DFT results

crystal & space group & functional & result \\
\hline
Hf2NbSb & P4/mmm & PBEsol & cell volume V (Z = 1) 80.25 Å³ \\
MgGa2As2S4 & P-3m1 & optB86b-vdW & cell volume V 198.0 Å³; number of formula units Z 1 \\
YS2 & C2/m & HSE06 & cell volume V 274.0 Å³; number of atoms in the cell 12 \\
antiperovskite Ca3GeN & - & PBEsol & cell volume V 107.5 Å³; number of formula units Z 1; volume per atom 21.51 Å³ \\
HgGaS2Cl & Pmn21 & r²SCAN+rVV10 & cell volume V 244.9 Å³; number of formula units Z 2 \\
Cs2HgSn3Se8 & P2_12_12_1 & r²SCAN & cell volume V (56 atoms) 1979 Å³ \\
Ge5Si & Imm2 & PET-OMAD-S (machine-learned potential) & cell volume V 266.8 Å³; number of formula units Z 2 \\
topaz-OH (Al2SiO4(OH)2) & Pnma & optB86b-vdW & cell volume V 361.7 Å³; number of formula units Z 4 \\
CaZr2O2N2 & R-3m & rev-vdW-DF2 & cell volume V (hexagonal axes, 21 atoms) 306.2 Å³ \\
PbFCl-type BaClF & - & LDA & cell volume V 129.1 Å³; number of formula units Z 2; volume per atom 21.52 Å³ \\
HgSiSe & P2_1/m & r²SCAN & cell volume V (6 atoms) 143.1 Å³; volume per atom 23.85 Å³ \\
In4TeSe2S & Cm & r²SCAN+rVV10 & cell volume V 485.3 Å³; number of formula units Z 2 \\
BaPbLu4O8 & Amm2 & MACE-MPA-0 (machine-learned potential) & cell volume V (Z = 2) 418.2 Å³ \\
BaSiS3 & C2/m & HSE06 & cell volume V (Z = 4) 512.1 Å³ \\
Sr2HfSnO6 & P4/mcc & r²SCAN & cell volume V 269.0 Å³; number of atoms in the cell 20 \\
H-phase Ti2AlN & - & LDA & cell volume V 101.0 Å³; number of formula units Z 2 \\
Li2TeI6 & P-31m & LDA & cell volume V 288.3 Å³; number of atoms in the cell 9 \\
Cs2NiGaO4 & I-4 & r²SCAN+U & cell volume V 283.7 Å³; number of atoms in the cell 16; volume per atom 17.73 Å³ \\
In7AlN3Sb5 & P3m1 & PBEsol & cell volume V (16 atoms) 415.6 Å³ \\
RuCoNi2Si8 & P4mm & PET-OMat-S (machine-learned potential) & cell volume V (Z = 1) 163.7 Å³; volume per atom 13.64 Å³ \\
In2SbAs & P-4m2 & PBEsol & cell volume V 125.6 Å³; number of formula units Z 1 \\
Cs2V2HBr5 & Ama2 & r²SCAN+U & cell volume V (Z = 4) 1246 Å³ \\
AgAl5Se8 & F-43m & RPBE & cell volume V (Z = 4) 1302 Å³; volume per atom 23.25 Å³ \\
Y2Cr2S5 & Pca2_1 & r²SCAN+rVV10 & cell volume V (72 atoms) 1426 Å³ \\